[r2SCAN] Sr3Sn2O7 [I4/mmm, tetragonal], (110) surface, top layer a half layer of O, then Sr3Sn2O3: E − E_VBM of occupied surface states = 0.23 eV, depth of empty surface states below the conduction band minimum = 0.46 eV, mean in-plane tensile surface stress = 1.3 N/m